Crystal & Space group & Method & Remark & Magnetic moment per formula unit [μB] \\
\hline
Ba$_2$V$_5$SbAs$_4$ & I4/m, No. 87 & r²SCAN & the magnetic order is undecided & 1.0 \\
La$_2$Au$_7$Sb$_3$ & R32, No. 155 & r²SCAN & - & 0.00 \\
La$_{13}$Al$_2$ & P-1, No. 2 & r²SCAN & - & 0.74 \\
Li$_5$FeSi$_2$O$_8$ & C2, No. 5 & r2SCAN+U & - & 0.00 \\
ZnBe$_2$V$_2$O$_8$ & P-3, No. 147 & r²SCAN & - & 0.00 \\
PbMoF$_6$ & R-3, No. 148 & r2SCAN+U & the magnetic order is undecided & 2.0 \\
SrFe$_2$Se$_6$ & P-31m, No. 162 & PBEsol+SOC & doubtful: the cell's symmetry or starting geometry may have kept it from a lower structure; another spin order may be lower & 1.69 \\
Bi$_4$Ta$_2$O$_{11}$ & P-1, No. 2 & r2SCANh & - & 0.00 \\
barium iodide & P-3m1, No. 164 & r²SCAN & - & 0.00 \\
Gd$_2$Al$_3$Ge$_4$ & Cmce, No. 64 & r²SCAN & the magnetic order is undecided & 0.00 \\
La2(SO4)3 & C222 & r²SCAN & - & 0.00 \\
Y$_8$HfN$_{11}$ & Cmm2, No. 35 & r²SCAN & - & 0.00 \\
YCo$_2$In & Pmma, No. 51 & r²SCAN & other calculations of this phase find no net moment & 3.26 \\
Lu5YN4 & R-3m & r²SCAN & the magnetic order is undecided & 1.55 \\
Co$_3$Ge$_2$ & P-6m2, No. 187 & DFT-LDA & other calculations of this phase find no net moment & 1.10 \\
CuSn$_3$O$_4$ & I4mm, No. 107 & DFT-LDA & - & 0.00 \\
TiSi8N12 & Pm & r²SCAN & - & 0.00 \\
ScMn2P2 & I4/mmm & GGA-PBEsol & other calculations of this phase find no net moment & 1.29 \\
TiPd$_3$Si$_3$ & Pnma, No. 62 & r²SCAN & - & 0.00 \\
GaRuNbO6 & P42nm & r²SCAN & - & 0.00 \\
CdCl2-type nickel chloride & - & r2SCAN0 & in its own antiferromagnetic order & 0.00 \\
Fe$_6$Co$_2$PtNi & P4mm, No. 99 & HSE & another spin order may be lower & 23.74 \\
Mg24PN15 & R-3 & r2SCANh & - & 0.00 \\
V3W3Al2 & R32 & r²SCAN & - & 0.85 \\